Simulation summary

r²SCAN gives the Zn 2p core level of Zn2Ti3O8 [P4332] (reference: zinc, in space group 194) a binding energy relative to the valence band maximum of 1019.16 eV, a XPS chemical shift of -2.64 eV, an initial-state contribution to the core-level shift of -4.44 eV and a relaxation contribution to the binding energy shift of 1.79 eV.